Task: estimate the DFT-PBEsol result for RhLa₂Se in P4/mmm.
Answer: volume of the unit cell (4 atoms) 105.0 Å³

Task: estimate the PBE+D3(BJ) result for HgCuBr2 in P-4m2.
Answer: unit cell volume 103.0 Å³, number of formula units Z 1 and volume per atom 25.75 Å³